First-principles data

r2SCAN shifted to the HSE06 gap gives RbLiMg(BH₄)₄ [#41] a zero-frequency electronic refractive index of 1.54, a high-frequency relative permittivity of 2.36, a 589 nm refractive index of 1.55, a Δn(λ → ∞) of 0.020, a birefringence at 589 nm of 0.022 and an Abbe's number of 51. r2SCAN meta-GGA gives K₂Te₄O₉ [#14] a 2p-projected electron count per O site in the occupied bands of 5.0 and an occupied O 2p band center relative to the valence band maximum of -2.54 eV. r2SCAN meta-GGA predicts that gallium-site rhenium in chalcopyrite copper gallium disulfide (substituted fraction x = 1/8) has a lattice parameter a of 5.312 angstrom and a c-axis lattice parameter of 10.53 angstrom. r2SCAN meta-GGA predicts that Y₂Pd₂Sn [#127] has a 450 nm reflectance of 48 %, a 550 nm reflectance of 47 %, a 633 nm reflectance of 49 % and a 650 nm reflectance of 50 %. r2SCAN meta-GGA predicts that YMg2Rh4Sn [R-3m] has a 450 nm reflectance of 49 %, a 550 nm reflectance of 53 %, a 633 nm reflectance of 51 % and a 650 nm reflectance of 53 %. r2SCAN meta-GGA predicts that Lu4MnS7 [Cm] has an energy above the ground-state hull of 48 meV atom⁻¹, an energy of cohesion of 5.51 eV per atom and a D_calc of 6.50 g/cm³. r2SCAN meta-GGA gives paramontroseite VO2 [Pnma] (+2% biaxial strain in the (001) plane, other dimensions held) a lowest Γ-point phonon frequency excluding acoustic modes (imaginary reported as negative) of -50.34 1/cm. r2SCAN meta-GGA gives TiTaSi2Sb2 [P4mm] a CIELAB lightness L* of 77, a CIELAB red-green coordinate a* of -3, a b* coordinate in CIELAB colour space of -2 and a CIELAB chroma C* of 4. PBEsol + spin-orbit coupling predicts that CaLaPt2 [Amm2] has a (1/ρ)(dρ/dT) at 300 K of 0.34 % per K, a 77 K resistivity of 4.4 uOhm cm, a ρ_wire (8 nm, 300 K, best of three axes) of 31 uOhm cm, a current-weighted carrier mean free path ℓ (300 K) of 8.6 nm, a Drude scattering time τ at 300 K of 15 fs and an electronic thermal conductivity κe at 300 K estimated using the Wiedemann-Franz law of 35 W/m·K. HSE06+D3 gives Cs₂MgGeSe₄ [#134] a net magnetization of 0.00 μB/atom. r2SCAN meta-GGA gives Ge₇Si₉ [#6] a high-frequency relative permittivity of 13.1, a phonon contribution to the static permittivity of 0.02, a refractive index of 3.61, a Δn of 0.008, a reflectivity below the band gap of 0.321 and an optical polarizability of 64.8 Å³ per formula unit. MACE-MPA-0 (machine-learned potential) predicts that Fe₂Pt₂Cu₃Ni₃ [#6] has a ΔEf of 0.01 eV per atom. r2SCAN meta-GGA gives SrPtGe₃ [#107] a spectral position of the reflectivity minimum of 520 nm and a reflectivity at the bottom of the spectral dip of 47 %. r2SCAN+rVV10 predicts that CuGa₂AsTe₂ [#119] has a volume of 25.4 Å³ per atom. r2SCAN meta-GGA predicts that caesium dichlorobromide [#166] has a lowest Γ-point phonon frequency excluding acoustic modes (imaginary reported as negative) of 58.28 1/cm, an average ε∞ of 3.159, a zero-frequency electronic refractive index (directional average) of 1.777 and a birefringence Δn (ne − no) of 0.549. r2SCAN meta-GGA predicts that RhIr₂Sn₄ [#12] has an Im ε_inter at ħω = 3 eV of 13 and an Im ε_inter at ħω = 5 eV of 9.4.